Computed values

Ge₂MnSc₂ in C2/m was studied in r²SCAN, where its unit-cell volume equals 363.0 Å³, its number of atoms in the cell equals 20 and its volume per atom equals 18.15 Å³.
Ag₄F₃H in Pm3̄m was studied in r²SCAN, where its unit cell volume (8 atoms) equals 113.4 Å³.
GeHfY in P4/nmm was studied in PET-OMat-S (machine-learned potential), where its cell volume (6 atoms) equals 136.5 Å³.
Within r²SCAN, Mn₂SbZn₅ in I4mm (remark: not the ground state) is found to have a volume of the unit cell of 262.1 Å³, a number of atoms in the cell of 16 and a volume per atom of 16.38 Å³.
Within r²SCAN, GaMgSr in C2/m is found to have a volume of the conventional unit cell (12 atoms) of 335.0 Å³.
SrCa2P2 in P-3m1 was studied in GGA-PBEsol, where its unit cell volume (5 atoms) equals 138.4 Å³.
AuSe in C2/m was studied in DFT-LDA, where its unit cell volume equals 168.5 Å³ and its number of atoms in the cell equals 8.
MoSi₆W₂ in C222 was studied in GGA-PBE, where its volume of the conventional unit cell equals 244.7 Å³ and its number of formula units Z equals 2.
Within BEEF-vdW, LaPt in P63/mmc is found to have a volume of the unit cell of 110.2 Å³ and a number of formula units Z of 2.
α-AlH₃ was studied in PBE+D3, where its volume of the conventional unit cell (hexagonal axes, 24 atoms) equals 191.5 Å³.
Within PET-OMat-S (machine-learned potential), FePt₉W₂ in P4/mmm is found to have a unit-cell volume (Z = 1) of 184.7 Å³.
Within SevenNet-l3i5 (machine-learned potential), Ca₆MgTl in R3̄m is found to have a unit-cell volume (hexagonal axes, 24 atoms) of 831.2 Å³.
Within GGA-PBE, NPTi₂ in R3̄m is found to have a cell volume V (hexagonal axes, 12 atoms) of 149.0 Å³ and a volume per atom of 12.41 Å³.
Within rev-vdW-DF2, Mo₂SeTe₃ in P3m1 is found to have a unit cell volume of 144.3 Å³ and a number of formula units Z of 1.
CsAgTe3 in C2/c was studied in r2SCAN+rVV10, where its unit cell volume (Z = 4) equals 749.4 Å³.
Ag₂CuN in C2/m was studied in r²SCAN, where its volume of the unit cell (16 atoms) equals 218.7 Å³.
Ru₆Ti₅W in Cmmm was studied in HSEsol, where its volume of the conventional unit cell equals 336.0 Å³ and its number of formula units Z equals 2.
Within r2SCAN+D3(BJ), CuBi in Pmma is found to have a unit cell volume of 171.3 Å³ and a number of atoms in the cell of 8.
Within HSE06+D3(BJ), HfZrTaTe2Se4 in Cm is found to have a conventional cell volume (Z = 2) of 433.9 Å³ and a volume per atom of 24.10 Å³.
Within r2SCAN+rVV10, cubic CaF₂ is found to have a unit cell volume of 159.0 Å³, a number of atoms in the cell of 12 and a volume per atom of 13.25 Å³.
As₂Cr₃O₂Sr₂ in I4/mmm was studied in r²SCAN, where its cell volume V equals 306.2 Å³ and its number of formula units Z equals 2.
GeSi in C2/c was studied in GGA-PBEsol, where its unit cell volume equals 343.1 Å³ and its number of formula units Z equals 8.
Cr4OS3I4 in Pmm2 was studied in DFT-LDA, where its volume of the conventional unit cell equals 275.2 Å³, its number of atoms in the cell equals 12 and its volume per atom equals 22.94 Å³.
Ag₄HfSc₃ in P4/mmm was studied in GGA-PBEsol, where its cell volume V equals 154.0 Å³ and its number of formula units Z equals 1.
Within HSE, LaBiAl2O6 in R3 is found to have a unit-cell volume (hexagonal axes) of 326.4 Å³ and a number of atoms in the cell of 30.
Within r²SCAN, AuInHfF6 in P21/c is found to have a volume of the conventional unit cell (72 atoms) of 1074 Å³.
CuAu-ordered AsGa₂Sb in P4̄m2 was studied in GGA-PBEsol (remark: doubtful), where its volume of the unit cell equals 102.3 Å³, its number of formula units Z equals 1 and its volume per atom equals 25.56 Å³.
Within r²SCAN, Cu₂K₂S₄Th in C2/m is found to have a unit cell volume of 416.9 Å³ and a number of formula units Z of 2.
Within MACE-MPA-0+D3(BJ) (machine-learned potential), lithium niobate-type GeO₃Zn is found to have a cell volume (hexagonal axes) of 292.4 Å³, a number of formula units Z of 6 and a volume per atom of 9.748 Å³.
Within GGA-PBE, fcc Sb in Fm3̄m is found to have a unit cell volume of 110.0 Å³ and a number of atoms in the cell of 4.
Within r2SCAN+rVV10, MoO₇SnTi in P2₁/c is found to have a unit-cell volume of 461.2 Å³ and a number of atoms in the cell of 40.
Within SevenNet-l3i5 (machine-learned potential), C₂Zr₃ in R3̄m is found to have a volume of the conventional unit cell (hexagonal axes) of 236.5 Å³ and a number of atoms in the cell of 15.